Simulation summary

compound & space group & functional & result \\
\hline
C2H6Cu & P21/c & r2SCAN+D3(BJ) & cell volume 133.9 Å³; number of formula units Z 2 \\
Bi$_{2}$O$_{2}$S (bismuth oxysulfide) & P$\bar{3}$m1 & r2SCAN & cell volume (5 atoms) 92.42 Å³; volume per atom 18.48 Å³ \\
Ni2In-type strontium fluoride & - & r2SCAN & cell volume (6 atoms) 83.90 Å³ \\
γ′-gallium selenide & - & LDA & cell volume (hexagonal axes) 282.7 Å³; number of atoms in the cell 12 \\
perovskite rubidium copper trifluoride & I4/mcm & r2SCAN & cell volume (Z = 4) 278.9 Å³ \\
Hf2Zr4C3P3 & C2/c & r2SCAN & cell volume 749.3 Å³; number of formula units Z 4; volume per atom 15.61 Å³ \\
ScSi (scandium monosilicide) & Cmcm & r2SCAN & cell volume 290.1 Å³; number of atoms in the cell 16; volume per atom 18.13 Å³ \\
PtBi$_{2}$ (platinum dibismuthide) & C2/m & r2SCAN & cell volume 314.6 Å³; number of formula units Z 4 \\
B$_{3}$CoNi$_{2}$ & Amm2 & r2SCAN & cell volume (24 atoms) 187.2 Å³ \\
GdNiO$_{3}$ (gadolinium nickelate) & R$\bar{3}$c & r2SCAN+U & cell volume (hexagonal axes, 30 atoms) 321.3 Å³ \\
AgPt$_{4}$ & C2/m & HSE06 & cell volume (Z = 2) 154.8 Å³ \\
In2Ta3Cl9 & C2/m & r2SCAN+rVV10 & cell volume 1385 Å³; number of atoms in the cell 56 \\
monoclinic iridium(III) iodide (IrI₃) & C2/m, No. 12 & rev-vdW-DF2 & cell volume 543.7 Å³; number of atoms in the cell 16; volume per atom 33.98 Å³ \\
Y$_{2}$Se$_{3}$ (yttrium(III) selenide) & R$\bar{3}$m & PET-OMat-S+D3(BJ) (machine-learned potential) & cell volume (hexagonal axes) 414.1 Å³; number of formula units Z 3 \\
Pd$_{2}$SnY & Fm$\bar{3}$m & r2SCAN & cell volume (Z = 4) 307.8 Å³ \\
Sb$_{8}$Te$_{3}$ & R$\bar{3}$m & rev-vdW-DF2 & cell volume (hexagonal axes, Z = 3) 1052 Å³ \\
SrAl2SnO6 & R3 & r2SCAN & cell volume (hexagonal axes) 320.0 Å³; number of formula units Z 3 \\
AuNbTi & P$\bar{3}$m1 & HSE06 & cell volume (6 atoms) 100.9 Å³ \\
C$_{2}$Hf$_{4}$MoN$_{3}$ & I4mm & OFR2 & cell volume 228.0 Å³; number of atoms in the cell 20 \\
CdSeO$_{3}$ (cadmium selenite) & Pnma & r2SCAN & cell volume 272.4 Å³; number of atoms in the cell 20 \\
Zn3P2S8 & P-4n2 & r2SCAN & cell volume 558.2 Å³; number of formula units Z 2 \\
B$_{12}$PrRb & Fm$\bar{3}$m & r2SCAN & cell volume (56 atoms) 592.5 Å³ \\
InO$_{5}$V$_{2}$ & C2/c & r2SCAN & cell volume 355.2 Å³; number of formula units Z 4 \\
HfN$_{6}$Nb$_{3}$Ta$_{2}$ & P$\bar{6}$m2 & PBEsol & cell volume (12 atoms) 126.9 Å³; volume per atom 10.58 Å³ \\
CaGa$_{2}$Ni & Cmcm & SevenNet-0 (machine-learned potential) & cell volume (Z = 4) 292.1 Å³; volume per atom 18.25 Å³ \\
Fe$_{6}$Ga$_{6}$Ti & Immm & r2SCAN & cell volume 355.9 Å³; number of formula units Z 2 \\
tetragonal lithium aluminum selenide (LiAlSe₂) & I4̄2d, No. 122 & MACE-MPA-0 (machine-learned potential) & cell volume (16 atoms) 379.4 Å³ \\
CmRu$_{2}$Si$_{2}$ & I4/mmm & r2SCAN & cell volume 169.0 Å³; number of atoms in the cell 10 \\
HgS$_{2}$Te$_{2}$Zn$_{3}$ & P3m1 & rev-vdW-DF2 & cell volume (16 atoms) 422.8 Å³ \\
AlGa$_{2}$In$_{5}$N$_{8}$ & P1 & r2SCAN & cell volume 219.3 Å³; number of formula units Z 1 \\
CaLu3BiSi3O13 & P-3 & r2SCAN & cell volume 507.4 Å³; number of atoms in the cell 42 \\
F$_{6}$KTc & P4$_{2}$/mcm & r2SCAN+rVV10 & cell volume 250.9 Å³; number of formula units Z 2 \\